DFT-r2SCAN run on Sc2Pd2Ga [Immm] finished: spectral width of the hyperbolic regime = 0.00 eV, ⟨ε_2^inter⟩ (800–2500 nm) = 27
DFT-r2SCAN run on WPdPt2 [P4/mmm] finished: DOS at E_F with SOC = 0.75 per eV per atom
DFT-r2SCAN run on Ga4NAsPSb [C2] finished: mean atomic volume = 19.8 A^3/atom
DFT-r2SCAN run on CoRuP4 [P2/m] finished: number of electrons in occupied 3d states per Co atom = 7.9, E_F-referenced center of mass of the occupied Co 3d partial DOS = -2.48 eV, number of electrons in occupied 4d states per Ru atom = 7.3, E_F-referenced center of mass of the occupied Ru 4d partial DOS = -3.36 eV, number of electrons in occupied 3p states per P atom = 3.4, E_F-referenced center of mass of the occupied P 3p partial DOS = -4.44 eV
DFT-r2SCAN run on Zr4Fe5Al [P4/mmm] finished: mean atomic volume = 15.7 A^3/atom
DFT-r2SCAN run on Ba2Mg6Zn [C2/m] finished: spectral width of the hyperbolic regime = 0.00 eV, ⟨ε_2^inter⟩ (800–2500 nm) = 46
r2SCAN+U run on BaFe2O4 [P21/c] finished: total magnetic moment per atom = 0.00 μB per atom
r2SCAN+rVV10 run on SnTe2 [Pbca] (remark: metallic, and in good metals electrons carry most of the heat) finished: Pugh's ratio B/G = 17.6, speed of sound (longitudinal) = 2.45 km s⁻¹, shear-wave speed c_s = 0.56 km s⁻¹, average speed of sound = 0.64 km s⁻¹, T_Debye = 58 K, κ_ph,min = 0.18 W/(m·K)
DFT-r2SCAN run on Ta2NiPt9 [P4/mmm] finished: DOS at E_F with SOC = 0.45 per eV per atom, cohesive energy with SOC = 6.03 eV atom⁻¹
GW (G0W0 from HSE06) run on Cu2ZnSnSe2S2 [Fmm2] finished: quasiparticle weight at the valence band maximum = 0.75, spectral weight of the quasiparticle peak at the CBM = 0.79
DFT-r2SCAN run on GdPS4 [I41/acd], at 300 K finished: 100 × F_cubic/F_harmonic at classical thermal displacements = 17, 4ph percentage of the scattering rate of heat-carrying modes = 7, percentage of κ_lat carried by phonon coherences = 14
DFT-r2SCAN run on Cs3KCd2F9 [P-3m1] finished: N_4d(E_F) of Cd in states/(eV·Cd atom) = 0.41, N_2p(E_F) of F in states/(eV·F atom) = 0.35
DFT-r2SCAN run on Ta7Mo [Pmmm] finished: mean atomic volume = 17.7 A^3/atom
r2SCAN with HSE06's shift run on amorphous Ta54Hf38Al8 oxide (remark: a learned potential made the glass) finished: calculated band gap energy by the Tauc method = 4.843 eV, n at 633 nm = 2.053
DFT-r2SCAN run on NaLiNb2Se4 [P-3m1] finished: energy above hull (E_hull) = 1 meV/atom, E_coh = 4.42 eV atom⁻¹, density = 5.71 g/cm^3
r2SCAN+rVV10 run on Cs2TlBr3 [C2/m] finished: minimum Tl–Br interatomic distance = 3.37 Å, minimum Cs–Br interatomic distance = 3.50 Å